Simulation summary

| Crystal | Symmetry | Method | Result |
|---|---|---|---|
| TlV2Cl8 | C2/m, monoclinic | r2SCAN+U+rVV10 | energy above hull 115 meV/atom; states at Fermi level 0.47 per eV per atom; unenhanced Sommerfeld coefficient 12.2 mJ/(mol K²); density 3.05 g/cm³; formation energy with spin-orbit coupling -1.228 eV/atom |
| VRh3Pt2 | Cmmm, orthorhombic | r²SCAN | energy above hull 61 meV/atom; cohesive energy 5.70 eV/atom; states at Fermi level 0.83 per eV per atom; unenhanced Sommerfeld coefficient 11.70 mJ/(mol K²); density 14.7 g/cm³; formation energy with spin-orbit coupling -0.306 eV/atom |
| TiCoNiGe | F-43m, cubic | r²SCAN | energy above hull 119 meV/atom; cohesive energy 4.93 eV/atom; states at Fermi level 0.43 per eV per atom; unenhanced Sommerfeld coefficient 4.08 mJ/(mol K²); density 7.97 g/cm³ |
| La2NiRhSn4 | Amm2, orthorhombic | r²SCAN | energy above hull 0.0 meV/atom; cohesive energy 4.65 eV/atom; states at Fermi level 0.46 per eV per atom; unenhanced Sommerfeld coefficient 8.56 mJ/(mol K²); density 7.83 g/cm³; formation energy with spin-orbit coupling -0.771 eV/atom |